Simulation summary

We ran r2SCAN on Cd3 Ga2 [P-3m1] (in the unit cell of Ag3Ga2) and found that its lowest optical phonon frequency at Γ (imaginary shown as negative) is 40.71 cm-1.
We ran r²SCAN+U on MnSO3 (manganese(II) sulfite) [R-3] and found that its magnetization M is 0.00 μ_B/atom.
We ran r²SCAN+rVV10 on In2 O4 Sn1 [P21/c] and found that its formation energy per atom is -1.74 eV/atom.
When Mo5 Ti1 [C2/m] is calculated with r2SCAN, the ε2 at 3 eV excluding the intraband (Drude) term is 21 and the ε2 at 5 eV excluding the intraband (Drude) term is 18.
When Ag1 Na2 Sn1 [F-43m] is calculated with LDA, the lowest optical phonon frequency at Γ (imaginary shown as negative) is 87.21 cm-1.
When Au2 Na1 Rb1 Se2 [Amm2] is calculated with r²SCAN+SOC, the valence-band spin splitting is 0.00 meV and the conduction-band spin splitting is 2 meV.
When La2MgPt3Sn4 [P-4m2] is calculated with r2SCAN, the La 5d projected DOS at the Fermi level (states/eV per La atom) is 0.51, the La 4f projected DOS at the Fermi level (states/eV per La atom) is 0.10, the Pt 5d projected DOS at the Fermi level (states/eV per Pt atom) is 0.20, the Sn 5s projected DOS at the Fermi level (states/eV per Sn atom) is 0.041 and the Sn 5p projected DOS at the Fermi level (states/eV per Sn atom) is 0.32.
When Al2 F2 K2 O3 [C2/m] is calculated with r2SCAN, the conduction-band effective mass at 18° from [10−1] is 0.50 m_0 and the electron mass transverse to that direction is 0.51 m_0.
We ran SOGGA11 on Co1 Nb1 P1 [Pnma] and found that its V/N is 13.1 Å3/atom.
We ran r²SCAN+U shifted to the HSE06 gap on Cr1 Mn1 O5 Y1 [P21/c] and found that its calculated optical absorption onset relative to Eg is 0.02 eV, its threshold energy for direct absorption of 10 per micrometer is 1.88 eV, its direct optical absorption coefficient α at λ = 589 nm is 26 per μm and its ideal solar conversion efficiency of a 0.5 micron thick PV cell without phonon-assisted absorption is 27.8 %.
When Cu4 Si1 [Cmmm] is calculated with PET-MAD-S 1.6 (machine-learned potential), the Hill-averaged shear modulus GH is 33.32 GPa, the polycrystalline Young's modulus (Hill) is 91.81 GPa, the νH is 0.378, the polycrystalline longitudinal elastic wave velocity vl is 4.814 km s⁻¹, the polycrystalline transverse sound velocity is 2.135 km s⁻¹ and the Debye temperature from elastic constants is 306.5 K.
We ran r²SCAN with HSE06 band edges on Fe on Sn's site in MgSn2O5 [Cmcm] (remark: further charges may be stable) and found that its (+/0) donor level above the valence band is 1.34 eV, its (+/0) donor level below the conduction band is 2.26 eV, its (0/-) acceptor level above the valence band is 2.13 eV and its (0/-) acceptor level below the conduction band is 1.47 eV.